Calculated properties

r2SCAN gives BaSb in P-1, triclinic a unit cell volume (Z = 2) of 161.3 Å³ and a volume per atom of 40.33 Å³.
PBEsol gives MgGaBSe2STe in P1, triclinic a cell volume V of 164.4 Å³, a number of formula units Z of 1 and a volume per atom of 23.49 Å³.
r2SCAN gives cubic CsGeI3 in Pm-3m a cell volume of 211.8 Å³ and a number of atoms in the cell of 5.
r2SCAN gives Sr2MgIn12 in P4/nbm, tetragonal a unit cell volume (30 atoms) of 849.0 Å³.
r2SCAN+U predicts that LiSr8Cu3(AsO4)7(ClO4) in P1, triclinic has a unit cell volume (52 atoms) of 807.6 Å³.
SevenNet-0+D3(BJ) (machine-learned potential) predicts that InGaSSe in R3m, rhombohedral has a unit cell volume (hexagonal axes) of 306.0 Å³ and a number of atoms in the cell of 12.
rev-vdW-DF2 gives Si15As16P2S15 in P1, triclinic a cell volume V (Z = 1) of 1099 Å³.
PBE predicts that α-quartz SiO2 in P3221 has a cell volume (9 atoms) of 120.8 Å³.
r2SCAN predicts that β-tin Si in I41/amd, tetragonal has a unit cell volume of 60.84 Å³ and a number of atoms in the cell of 4.
PBEsol gives TaGeSi in Cmmm a unit cell volume of 181.7 Å³, a number of formula units Z of 4 and a volume per atom of 15.14 Å³.
r2SCAN+rVV10 predicts that Al2Se2S in Cm, monoclinic has a volume of the conventional unit cell (20 atoms) of 436.2 Å³.
rSCAN predicts that Zn3SeTe2 in P3m1, trigonal has a cell volume (Z = 1) of 158.6 Å³.